Q: What does DFT-PBEsol give for Ni₆Ge₂Si (P-62m)?
A: The cell volume (9 atoms) is 101.7 Å³.

Task: estimate the r2SCAN+rVV10 result for CsBa₂At₅ (Immm).
Answer: unit cell volume 822.6 Å³ and number of atoms in the cell 16

Task: estimate the PET-OMAD-S (machine-learned potential) result for La₂LuScGa₄ (P4/mmm).
Answer: unit cell volume 177.7 Å³, number of atoms in the cell 8 and volume per atom 22.22 Å³

Task: estimate the rev-vdW-DF2 result for MoPtTe4 (P2/m).
Answer: unit cell volume (Z = 1) 154.8 Å³ and volume per atom 25.80 Å³

Q: What does DFT-r2SCAN give for MgCu₂VTe₄ (I-42m)?
A: The unit cell volume is 453.5 Å³, the number of formula units Z is 2 and the volume per atom is 28.35 Å³.

Task: estimate the PET-OMAD-S (machine-learned potential) result for NaCl-type CaTe.
Answer: cell volume (Z = 4) 249.1 Å³

Q: What does DFT-HSE06 give for Cu₂ZnTiS₄ (P-42m)?
A: The volume of the conventional unit cell is 173.3 Å³ and the number of formula units Z is 1.

Q: What does DFT-r2SCAN give for NaV₃O₇ (Pnma)?
A: The unit cell volume (44 atoms) is 547.4 Å³.

Task: estimate the DFT-r2SCAN result for InSn (C2/m).
Answer: unit cell volume (Z = 2) 107.6 Å³

Q: What does DFT-r2SCAN give for ScTi2Fe3 (P4/mmm)?
A: The cell volume is 88.20 Å³ and the number of atoms in the cell is 6.

Q: What does DFT-r2SCAN give for In4SiGe3P4 (Cm)?
A: The unit cell volume is 589.9 Å³, the number of atoms in the cell is 24 and the volume per atom is 24.58 Å³.

Task: estimate the MACE-MPA-0 (machine-learned potential) result for ZrGeO₄ (P2₁/c).
Answer: unit cell volume (12 atoms) 137.2 Å³ and volume per atom 11.44 Å³

Task: estimate the MS2 result for TaZnAl₂ (P4/mmm).
Answer: unit cell volume 60.58 Å³ and number of formula units Z 1

Q: What does PET-OMAD-S (machine-learned potential) give for chalcopyrite AgGaSe₂ (I-42d)?
A: The conventional cell volume is 388.9 Å³ and the number of formula units Z is 4.

Q: What does DFT-PBEsol give for SiO2 (P1)?
A: The volume of the unit cell is 206.3 Å³, the number of formula units Z is 4 and the volume per atom is 17.20 Å³.

Q: What does DFT-PBEsol give for Cu₅Si (P-62m)?
A: The cell volume V is 68.49 Å³ and the number of atoms in the cell is 6.

Q: What does DFT-PBEsol give for B₃NP₂ (Imm2)?
A: The unit-cell volume (Z = 2) is 114.2 Å³ and the volume per atom is 9.514 Å³.

Q: What does DFT-PBE give for InGa₂As₃ (Cmc2₁)?
A: The unit cell volume (Z = 4) is 615.3 Å³.

Q: What does SevenNet-0 (machine-learned potential) give for CdNiC2O6 (R-3)?
A: The unit cell volume (hexagonal axes) is 317.0 Å³ and the number of atoms in the cell is 30.

Q: What does DFT-r2SCAN give for AlCoF₆ (R-3)?
A: The cell volume V (hexagonal axes, Z = 3) is 270.3 Å³ and the volume per atom is 11.26 Å³.

Task: estimate the DFT-HSE06 result for LuScO3 (Pnma).
Answer: cell volume 238.6 Å³, number of formula units Z 4 and volume per atom 11.93 Å³

Task: estimate the DFT-PBE result for Fe₃Ag₃Ga₂ (Pmmm).
Answer: unit cell volume 119.2 Å³, number of atoms in the cell 8 and volume per atom 14.90 Å³

Task: estimate the r2SCAN+rVV10 result for RbPuBr₆ (C2/m).
Answer: volume of the conventional unit cell 564.5 Å³ and number of atoms in the cell 16

Q: What does DFT-r2SCAN give for Na₂Cu₄TiWTe₈ (I-4m2)?
A: The conventional cell volume is 1057 Å³ and the number of atoms in the cell is 32.